Simulation summary

Cs2FBr (P4/mmm) by PET-MAD-S 1.6 (machine-learned potential) → unit cell volume (4 atoms) 162.1 Å³
CaSn2P2 (R-3m, No. 166) by r²SCAN+rVV10 → unit cell volume (hexagonal axes) 363.3 Å³, number of atoms in the cell 15, volume per atom 24.22 Å³
Hf2ZrWN4 (P3m1) by MACE-MPA-0 (machine-learned potential) → volume of the conventional unit cell 91.31 Å³, number of formula units Z 1
CO2-III by rVV10 (remark: doubtful: two programs disagree under rVV10) → unit-cell volume 167.8 Å³, number of atoms in the cell 12, volume per atom 13.99 Å³
Sc2TiO5 (Cm, No. 8) by r²SCAN → unit-cell volume (16 atoms) 204.0 Å³
Si4Ge3C (P-43m, No. 215) by GFN1-xTB (tight binding) → cell volume (Z = 1) 155.9 Å³
Be2AlGaSi2P6 (P1, No. 1) by MACE-MPA-0 (machine-learned potential) → conventional cell volume (12 atoms) 217.2 Å³
MnPdCuGe (I41/amd, No. 141) by GGA-PBE → cell volume V (32 atoms) 460.8 Å³, volume per atom 14.40 Å³
PbCdSn3Te5 (Cm, No. 8) by r²SCAN → unit cell volume (Z = 2) 640.4 Å³
TlRbHgTe (F-43m) by HSE → cell volume (16 atoms) 590.1 Å³
Sr3Ce2ThN6 (C2/m, No. 12) by r²SCAN → volume of the conventional unit cell (24 atoms) 420.7 Å³, volume per atom 17.53 Å³
CoNi3 (I4/mmm) by SevenNet-0 (machine-learned potential) → volume of the conventional unit cell 174.2 Å³, number of formula units Z 4, volume per atom 10.88 Å³
WMoSe4 (Pmmn, No. 59) by MACE-MPA-0+D3(BJ) (machine-learned potential) → volume of the conventional unit cell 247.4 Å³, number of formula units Z 2
Cs3KZnSe3 (P31c, No. 159) by r²SCAN+rVV10 → unit-cell volume (Z = 2) 597.6 Å³
Ce4Pd12Sn25 (Im-3, No. 204) by r²SCAN → unit cell volume 1894 Å³, number of atoms in the cell 82
rutile ZnF2 (P42/mnm) by GGA-PBE → unit cell volume 73.01 Å³, number of atoms in the cell 6